Computed values

r2SCAN meta-GGA gives CdSnF6 [R-3, No. 148] a density ρ of 4.78 g/cm3, an energy above the lowest-energy combination of other phases of -72 meV atom⁻¹ and a cohesive energy (E_coh) of 3.85 eV atom⁻¹. r2SCAN meta-GGA gives V10Ge3Si3 [Fmm2] a density ρ of 6.31 g/cm3, an energy above the lowest-energy combination of other phases of 37 meV atom⁻¹, a cohesive energy (E_coh) of 5.02 eV atom⁻¹ and a Fermi-level density of states of 0.39 per eV per atom.